Computed values

compound & symmetry & method & remark & result \\
\hline
Cu5O5N & P-1 & r2SCAN+U+rVV10 & - & total spin moment per formula unit 0.00 μB \\
NaCl-type PrP & - & GGA-PBEsol & 4f moments left out & magnetic moment per formula unit 0.00 μB \\
Ir8Rh2Co & C2/m & GGA-PBEsol & other calculations of this phase find no net moment & total magnetic moment 0.56 μB per formula unit \\
hexagonal K2SiF6 & P63mc, #186 & r²SCAN & - & total magnetic moment 0.00 μB/formula unit \\
orthorhombic TcCrLiO4 & Cmc21, #36 & r2SCAN+U & - & magnetic moment 3.00 μB/formula unit \\
CaFeSb2O6 & R3 & HSE & another spin order may be lower & net moment 4.0 μB/formula unit \\
orthorhombic AuPdTa & Ama2, #40 & r²SCAN & - & net magnetic moment per formula unit 0.00 μB \\
AgBiS & Pnma & r2SCAN+rVV10 & - & net moment per formula unit 0.00 μB \\
Ca23ThHfW7O48 & P-1 & r2SCANh & - & total magnetic moment 0.00 μB/formula unit \\
Gd2Ni2Pb & Cmmm & r²SCAN & - & total magnetic moment 0.00 μB per formula unit \\
cubic VTa3C4 & Pm-3m, #221 & r²SCAN & - & net moment per formula unit 0.00 μB \\
tetragonal NbHfGaO6 & I-4, #82 & HSE & - & net moment 0.00 μB per formula unit \\
cubic Na3SbSe4 & - & HSEsol & - & magnetic moment per formula unit 0.00 μB \\
orthorhombic MoTi & Cmmm, #65 & r²SCAN & - & magnetic moment 0.00 μB/formula unit \\
monoclinic VLaCa2O6 & P21/c, #14 & r²SCAN & - & total magnetic moment 0.00 μB per formula unit \\
monoclinic NiFe4 & C2/m, #12 & GGA-PBE & other calculations of this phase find no net moment & total magnetic moment per formula unit 10.47 μB \\